formula & space group & theory & lowest optical-branch frequency at the BZ center (negative for an imaginary mode) [cm⁻¹] & mean electronic dielectric constant ε_∞ & directionally averaged long-wavelength refractive index & birefringence (n_e − n_o) \\
\hline
LiNbOsGe & F-43m, no. 216 & N12 & 196.0 & 24.33 & 4.933 & 0.000 \\